{"formula": "SrAlB3O7", "sg": "Cmme", "xc": "DFT (r2SCAN)", "computed electronic band gap [eV]": 6.20}
{"formula": "BaLa2F8", "sg": "C2/m", "xc": "DFT (r2SCAN)", "remark": "elastically unstable", "stiffness matrix element C46 [GPa]": 5.6}
{"formula": "PdPtTe3", "sg": "R-3m", "xc": "r²SCAN+rVV10", "shear elastic modulus [GPa]": 34.2, "Young's modulus [GPa]": 87.3, "Poisson ratio (ν)": 0.27, "density [g/cm3]": 9.55, "bulk modulus B [GPa]": 57.1, "universal anisotropy factor AU": 2.0}
{"formula": "BaCaAg3", "sg": "Cmcm", "xc": "DFT (r2SCAN)", "remark": "metallic, and in good metals electrons carry most of the heat", "bulk/shear modulus ratio": 2.36, "longitudinal speed of sound [km s⁻¹]": 3.16, "speed of sound (transverse waves) [km s⁻¹]": 1.64, "average elastic wave velocity vm [km s⁻¹]": 1.84, "Debye temperature [K]": 179, "minimum lattice thermal conductivity [W m⁻¹ K⁻¹]": 0.38}
{"formula": "La4IrO7", "sg": "C2/m", "case": "(100) surface", "xc": "DFT (r2SCAN)", "surface energy per unit area [J/m^2]": 1.03}
{"formula": "ordered BaSe1.5S0.5", "sg": "P1", "xc": "r²SCAN+SOC", "remark": "The undoped crystal's own electrons and holes change the coefficient by 10 μV/K or more up to 10¹⁹ per cm³ at 900 K, and the second set's often at heavier doping and lower temperature too. Those values, of which some even have their sign reversed, hang on the gap, and on giving electrons and holes the same relaxation time. r2SCAN usually makes a gap too narrow. HSE06 gives these bands a gap of 1.67 eV", "intrinsic electrical conductivity in the most conductive direction divided by the relaxation time at 600 K [×10¹⁸ per Ω m s]": 0.0024, "intrinsic electrical conductivity in the most conductive direction divided by the relaxation time at 900 K [×10¹⁸ per Ω m s]": 0.13, "second-largest principal value of intrinsic σ/τ at 600 K [×10¹⁸ per Ω m s]": 0.00014, "second-largest principal value of intrinsic σ/τ at 900 K [×10¹⁸ per Ω m s]": 0.0095, "undoped σ/τ along the least conducting axis at 600 K [×10¹⁸ per Ω m s]": 2.7e-05, "undoped σ/τ along the least conducting axis at 900 K [×10¹⁸ per Ω m s]": 0.0013}
{"formula": "Cu2GaTeSe2", "sg": "Cc", "xc": "DFT (r2SCAN)", "product of resistivity and electron mean free path along the least favourable axis [×10⁻¹⁶ Ω m²]": 35.5}
{"formula": "Ca6N2Se3", "sg": "R-3c", "xc": "DFT (r2SCAN)", "constant-volume specific heat (Cv, 298 K) [J g⁻¹ K⁻¹]": 0.490}